Computed values

RbC2O2 (C2/m) was studied in DFT-PBEsol, where its lowest zone-center optical phonon frequency (negative if imaginary) equals 65.13 cm^-1.
Within DFT-HSE06, MgZn2S3 (Cmc21) is found to have a calculated bandgap of 3.8 eV.
Ca6N2Se3 (No. 167) was studied in DFT-r2SCAN, where its modulus of rigidity equals 40.1 GPa, its modulus of elasticity equals 97.4 GPa, its Poisson ratio (ν) equals 0.21, its density equals 3.50 g/cc, its hydrostatic bulk modulus equals 56.4 GPa and its elastic anisotropy index Aᵁ equals 0.26.
Within r²SCAN with HSE06 band edges, Au on the Si site in zincblende GeSi (defect formation energy minimized over growth conditions) (remark: further charges may be stable) is found to have an E_form (E_F at midgap) of 1.54 eV.
Within DFT-r2SCAN, Mg6PtCu5 (No. 65) is found to have a stiffness matrix element C44 of 69.8 GPa, a stiffness matrix element C55 of 70.3 GPa and a stiffness matrix element C66 of 14.8 GPa.
Mg2CdZnSe4 (No. 121) was studied in DFT-HSE06, where its calculated smallest valence-to-conduction band separation at the same k-point equals 2.72 eV.
The (001) facet of BaZrO3 (No. 74) (top layer a half layer of O, then BaZrO) was studied in DFT-r2SCAN, where its surface energy σ equals 1.4 J m⁻².
LiHf3Re2 (No. 129) was studied in DFT-r2SCAN, where its bulk elastic modulus equals 160 GPa.
Within optPBE-vdW, Ni8CuAu2 (C2/m) (remark: doubtful: it includes the strain energy of another functional's geometry) is found to have a ΔE_mix vs. C2/m Ni8Cu3 and C2/m Ni8Au3 of -5.383 meV/atom.
LiNbOsGe (F-43m) was studied in N12, where its atomic volume equals 14 Å³/atom.
Within DFT-HSE06, Mg2Cd5HgS8 (Fmm2) is found to have a density of 4.462 g/cc, a mean nearest-neighbour (NN) spacing of 2.514 Å, an a-axis lattice constant of 8.266 Å, a b lattice parameter of 8.266 Å, a unit-cell parameter c of 23.26 Å and an average nearest-neighbor distance around Cd (CN = 4) of 2.548 Å.
Li4Ni3Mn3O12 (No. 2) was studied in r²SCAN+U (remark: the magnetic order is undecided), where its magnetic moment per atom equals 0.4 μB per atom.